Simulation summary

At the DFT-r2SCAN level, La$_{2}$RhGe (space group Amm2, #38) (remark: metallic, and in good metals electrons carry most of the heat) shows a ratio of bulk modulus to shear modulus of 4.04, a v$_{l}$ of 3.46 km s⁻¹, a S-wave velocity V$_{S}$ of 1.49 km s⁻¹, an average acoustic velocity of 1.68 km s⁻¹, a θ$_{Debye}$ of 171 K and a κ$_{L}$,min of 0.41 W/m·K.

According to DFT-HSE06, Sn vacancy in rutile SnO2 (space group P42/mnm) (remark: v_Sn(-4) may not be converged; v_Sn can rearrange into a lower defect) has a total magnetization for charge state q = -4 of 0 μB.

According to r2SCAN+U on a learned potential's paths, Ba diffusion via vacancies in barium nickel fluoride (space group Cmc2$_{1}$, #36) (ion charge: 2, path: the easiest) has a migration barrier of 1.65 eV.

At the DFT-r2SCAN level, TiNiRhAu (space group Pmmm) shows a mean Bader atomic volume of titanium of 9.2 Å³, a mean Bader atomic volume of nickel of 11.9 Å³, a mean Bader atomic volume of rhodium of 16.5 Å³ and a mean Bader atomic volume of gold of 18.4 Å³.

According to r2SCAN with spin–orbit coupling, conduction electrons in barium tritelluride (space group P$\bar{4}$2$_{1}$m, #113) (remark: The undoped crystal's own electrons and holes change the coefficient by 10 μV/K or more up to 10¹⁸ per cm³ at 900 K, and the second set's often at heavier doping and lower temperature too. Those values hang on the gap, and on giving electrons and holes the same relaxation time. r2SCAN usually makes a gap too narrow. HSE06 gives these bands a gap of 1.38 eV) has a highest power factor normalised by the relaxation time at 300 K with a Seebeck coefficient of magnitude no less than 100 microvolts per K of 4.8 ×10¹⁰ W/(m K² s).

According to DFT-r2SCAN, YAgS$_{2}$ (space group P2$_{1}$2$_{1}$2$_{1}$, #19) has a calculated bandgap of 1.93 eV.

According to r2SCAN+U, CrWO3 (space group P21/c) has a shear modulus of 71.8 GPa, an E-modulus of 190 GPa, a Poisson's ratio ν of 0.32, a crystal density of 8.40 g/cm³, a bulk modulus of 171 GPa and a universal elastic anisotropy index of 1.1.

At the r2SCAN+rVV10 level, LiSeH·H$_{2}$O (space group C2/m, #12) shows an absolute value of eQV_zz/h at the oxygen nucleus of 7.15 MHz, a maximum oxygen nuclear quadrupole resonance (NQR) frequency of 1.91 MHz, a V$_{zz}$(Se) of 36.6 ×10²¹ V/m² and an electric field gradient asymmetry η at the selenium nucleus of 0.07.